* filled skutterudite YbFe4P12: DFT-r2SCAN (remark: metallic, and in good metals electrons carry most of the heat) Pugh's ductility index (B/G) 1.25, vl 7.74 km s⁻¹, shear sound velocity 4.82 km s⁻¹, average acoustic velocity 5.31 km s⁻¹, characteristic Debye temperature Θ 660 K, minimum lattice contribution to the thermal conductivity 1.7 W/mK
* Zr6IrGe2 [P-62m, No. 189]: DFT-r2SCAN (remark: metallic, and in good metals electrons carry most of the heat) Pugh's ductility index (B/G) 2.29, vl 5.02 km s⁻¹, shear sound velocity 2.64 km s⁻¹, average acoustic velocity 2.95 km s⁻¹, characteristic Debye temperature Θ 322 K, minimum lattice contribution to the thermal conductivity 0.77 W/mK
* Sc2PdCu [P4/mmm]: DFT-r2SCAN (remark: metallic, and in good metals electrons carry most of the heat) Pugh's ductility index (B/G) 2.65, vl 5.11 km s⁻¹, shear sound velocity 2.56 km s⁻¹, average acoustic velocity 2.87 km s⁻¹, characteristic Debye temperature Θ 330 K, minimum lattice contribution to the thermal conductivity 0.85 W/mK
* Ti3MoPd [Cmcm, No. 63]: DFT-r2SCAN (remark: metallic, and in good metals electrons carry most of the heat) Pugh's ductility index (B/G) 2.27, vl 5.94 km s⁻¹, shear sound velocity 3.13 km s⁻¹, average acoustic velocity 3.50 km s⁻¹, characteristic Debye temperature Θ 416 K, minimum lattice contribution to the thermal conductivity 1.1 W/mK